According to DFT-r2SCAN, SiP (I4/m) has a unit cell volume (32 atoms) of 679.7 Å³. According to DFT-r2SCAN, ThNBr (P4/nmm) has a unit cell volume (Z = 2) of 135.0 Å³. According to DFT-PBEsol, LaCdPO (R-3m) has a unit cell volume (hexagonal axes, 24 atoms) of 473.7 Å³. According to r2SCAN+rVV10, TiMn<sub>2</sub>Ga (Fm-3m) (remark: doubtful) has a unit cell volume (16 atoms) of 224.1 Å³ and a volume per atom of 14.01 Å³. At the LAK level, B2 VRu (Pm-3m) shows a unit cell volume (Z = 1) of 27.59 Å³ and a volume per atom of 13.80 Å³. At the PET-OMAD-S (machine-learned potential) level, AlB<sub>2</sub>P<sub>3</sub> (P3m1) shows a unit cell volume (Z = 1) of 85.08 Å³. According to DFT-r2SCAN, NaF<sub>3</sub> (R-3m) has a unit cell volume (hexagonal axes, 12 atoms) of 182.4 Å³. According to DFT-PBEsol, zinc-blende AlP (F-43m) has a unit cell volume (Z = 4) of 164.0 Å³. At the MACE-MPA-0+D3(BJ) (machine-learned potential) level, S (P3<sub>2</sub>21) shows a unit cell volume of 231.7 Å³ and a number of atoms in the cell of 9. According to DFT-PBEsol, Ir<sub>2</sub>PtCuAl<sub>4</sub> (C222) has a unit cell volume of 218.8 Å³ and a number of atoms in the cell of 16. According to HSEsol, LaPd (P2<sub>1</sub>/m) has a unit cell volume (Z = 2) of 99.56 Å³. According to DFT-r2SCAN, SrLaIr<sub>4</sub>Ge<sub>4</sub> (P4/mmm) has a unit cell volume (10 atoms) of 188.2 Å³ and a volume per atom of 18.82 Å³. At the r2SCAN+D3(BJ) level, Ga<sub>4</sub>AlSb<sub>5</sub> (Imm2) shows a unit cell volume of 570.3 Å³ and a number of formula units Z of 2. At the DFT (LDA) level, Ca<sub>4</sub>Te<sub>3</sub>O (Pm-3m) shows a unit cell volume of 214.6 Å³, a number of formula units Z of 1 and a volume per atom of 26.82 Å³. According to DFT-PBEsol, SrAg<sub>4</sub>Sn (F-43m) has a unit cell volume (24 atoms) of 496.4 Å³. At the DFT-PBEsol level, MgIn2HfO6 (P-3m1) shows a unit cell volume of 126.1 Å³ and a number of atoms in the cell of 10. According to DFT-r2SCAN, antifluorite Mg<sub>2</sub>Ge (Fm-3m) has a unit cell volume of 256.6 Å³, a number of atoms in the cell of 12 and a volume per atom of 21.38 Å³. At the DFT-PBEsol level, SnGe<sub>2</sub>O<sub>6</sub> (C2) shows a unit cell volume of 264.5 Å³, a number of atoms in the cell of 18 and a volume per atom of 14.69 Å³. At the SevenNet-0 (machine-learned potential) level, Pt2Co5Ni3 (P3m1) shows a unit cell volume of 120.1 Å³ and a number of formula units Z of 1. According to DFT-PBEsol, GeHgSTe (P4/mmm) has a unit cell volume of 94.82 Å³ and a number of formula units Z of 1. According to DFT-HSE06, SrCa<sub>3</sub>O<sub>4</sub> (Pm-3m) has a unit cell volume of 117.7 Å³ and a number of formula units Z of 1. According to DFT-r2SCAN, ordered PbZr<sub>0.5</sub>Ti<sub>0.5</sub>O<sub>3</sub> (Cm) has a unit cell volume (20 atoms) of 276.3 Å³. At the TM level, MgOsO4 (Pnc2) shows a unit cell volume of 128.2 Å³, a number of atoms in the cell of 12 and a volume per atom of 10.68 Å³. At the DFT-r2SCAN level, GaBN<sub>2</sub> (P3m1) shows a unit cell volume (Z = 1) of 35.30 Å³. According to PET-OMat-S (machine-learned potential), ZrWC<sub>2</sub> (P-6m2) has a unit cell volume of 45.94 Å³, a number of formula units Z of 1 and a volume per atom of 11.49 Å³. According to SevenNet-l3i5 (machine-learned potential), Mg2RuGa3 (R-3m) has a unit cell volume (hexagonal axes, Z = 3) of 302.2 Å³. At the DFT-r2SCAN level, TiRhAuSn (F-43m) shows a unit cell volume (16 atoms) of 271.3 Å³. At the SevenNet-l3i5 (machine-learned potential) level, CeSF (P4/nmm) shows a unit cell volume (6 atoms) of 109.4 Å³. At the DFT-PBEsol level, Hf6N2O (P-31m) shows a unit cell volume of 134.8 Å³ and a number of formula units Z of 1. At the r2SCAN+rVV10 level, TlSbCl<sub>6</sub> (C2/c) shows a unit cell volume (Z = 4) of 849.0 Å³. According to r2SCAN+rVV10, Rb<sub>2</sub>PrInCl<sub>6</sub> (P2<sub>1</sub>/c) has a unit cell volume (Z = 2) of 666.8 Å³ and a volume per atom of 33.34 Å³. According to HISS, CdRh<sub>2</sub>In (Fm-3m) has a unit cell volume of 256.6 Å³ and a number of atoms in the cell of 16.